skutterudite CeOs4P12
functional: r2SCAN+rVV10
unit cell volume: 526.0 Å³
number of formula units Z: 2